crystal & symmetry & case & functional & remark & result \\
\hline
hexagonal chromium titanium aluminum carbide & P6$_{3}$/mmc & - & PBEsol+SOC & - & net spin moment 0.2 Bohr magnetons per atom \\
rhombohedral Sn$_{3}$PoSe$_{8}$ & R-3m & - & r2SCAN+rVV10 & - & average QTAIM charge of Sn 1.36 e; average QTAIM charge of Po 1.16 e; average QTAIM charge of Se -0.65 e \\
orthorhombic BiMg$_{4}$SbP$_{2}$O$_{12}$ & Amm2 & - & DD-r2SCANH & - & computed band-gap energy 6.0 eV \\
K3Gd(PO4)2 & P21/m & at 300 K & r2SCAN & - & median mean free path (MFP) of heat-conducting phonons 8.5 nm; median group velocity of heat-carrying phonons 2.6 km s⁻¹; median τ of heat-carrying phonons 3.0 ps \\
Mg2SnSe4 & I-42m & - & DD-PBE0 & - & computed E$_{g}$^dir 2.925 eV \\
tetragonal ZnHgS$_{2}$ & P-4m2 & for T = 300 K & r2SCAN & - & median mean free path (MFP) of heat-conducting phonons 10 nm; median group velocity of heat-carrying phonons 1.9 km s⁻¹; median τ of heat-carrying phonons 5.2 ps \\
tetragonal NiSiP$_{2}$ & P-4m2 & - & r2SCAN & - & bulk modulus B 118 GPa \\
monoclinic Ga$_{2}$Sr$_{3}$Sb$_{4}$ & C2/c & - & r2SCAN + SOC & - & hole-band spin splitting 0.00 meV; linear-in-k valence-band spin-splitting parameter 0.00 eV Å; conduction-band spin splitting 0.00 meV; conduction-band spin-splitting constant α 0.00 eV Å \\
tetragonal SnPt$_{2}$Rh & P4/mmm & uniaxial strain ∥ [110]: -1.2% & PET-OMat-S (machine-learned potential) & - & lowest optical-branch frequency at the BZ center (negative for an imaginary mode) 86.16 cm⁻¹ \\
triclinic W$_{2}$AlFeO$_{8}$ & P-1 & - & HSE06 & - & computed band-gap energy 1.2 eV \\
monoclinic AlCdAg$_{2}$CsS$_{4}$ & P2/c & (100)-oriented surface & r2SCAN+rVV10 & - & γ$_{surf}$ 0.2 J m⁻² \\
Ba2Bi2S5 & C2/m & holes & r2SCAN + SOC & The undoped crystal's own electrons and holes change the coefficient by 10 μV/K or more up to 10¹⁸ per cm³ at 900 K, and the second set's often at heavier doping and lower temperature too. Those values hang on the gap, and on giving electrons and holes the same relaxation time. r2SCAN usually makes a gap too narrow. HSE06 gives these bands a gap of 1.28 eV & max. power factor/τ (T = 300 K) 27 ×10¹⁰ W/(m K² s); max. power factor/τ (T = 600 K) 63 ×10¹⁰ W/(m K² s); max. power factor/τ (T = 900 K) 86 ×10¹⁰ W/(m K² s) \\